{"formula": "CoIrRuTa", "sg": "Pmmm, orthorhombic", "xc": "GGA-PBEsol", "unit cell volume (Z = 1) [Å³]": 54.35, "volume per atom [Å³]": 13.59}